Simulation summary

EuCl2 (Pnma) / DFT-PBEsol / unit cell volume (Z = 4): 286.1 Å³ / volume per atom: 23.84 Å³
Rb2Pd3Se4 (Fddd) / DFT-PBEsol / unit cell volume (72 atoms): 1893 Å³